r2SCAN + SOC gives n-type conduction in Al4As4CdSe (space group R3m) a Seebeck coefficient S at T = 900 K and doping concentration 1e+18 cm⁻³ of -622 μV K⁻¹, a Seebeck coefficient S at T = 900 K and doping concentration 1e+19 cm⁻³ of -425 μV K⁻¹, a Seebeck coefficient S at T = 900 K and doping concentration 1e+20 cm⁻³ of -233 μV K⁻¹ and a Seebeck coefficient S at T = 900 K and doping concentration 1e+21 cm⁻³ of -84 μV K⁻¹.
HSE06 + SOC predicts that holes in AgLaMo2O8 (space group I-4) (remark: The holes are so heavy that they may hop rather than move in bands, which the calculation assumes) has a Seebeck coefficient S at T = 900 K and doping concentration 1e+18 cm⁻³ of 856 μV K⁻¹, a Seebeck coefficient S at T = 900 K and doping concentration 1e+19 cm⁻³ of 657 μV K⁻¹, a Seebeck coefficient S at T = 900 K and doping concentration 1e+20 cm⁻³ of 459 μV K⁻¹ and a Seebeck coefficient S at T = 900 K and doping concentration 1e+21 cm⁻³ of 263 μV K⁻¹.
r2SCAN + SOC gives holes in BiO4Ta (space group P-1) a Seebeck coefficient S at T = 900 K and doping concentration 1e+18 cm⁻³ of 717 μV K⁻¹, a Seebeck coefficient S at T = 900 K and doping concentration 1e+19 cm⁻³ of 519 μV K⁻¹, a Seebeck coefficient S at T = 900 K and doping concentration 1e+20 cm⁻³ of 322 μV K⁻¹ and a Seebeck coefficient S at T = 900 K and doping concentration 1e+21 cm⁻³ of 137 μV K⁻¹.
r2SCAN + SOC predicts that n-type conduction in MgN2Zr (space group Pnma) has a Seebeck coefficient S at T = 900 K and doping concentration 1e+18 cm⁻³ of -636 μV K⁻¹, a Seebeck coefficient S at T = 900 K and doping concentration 1e+19 cm⁻³ of -438 μV K⁻¹, a Seebeck coefficient S at T = 900 K and doping concentration 1e+20 cm⁻³ of -244 μV K⁻¹ and a Seebeck coefficient S at T = 900 K and doping concentration 1e+21 cm⁻³ of -91 μV K⁻¹.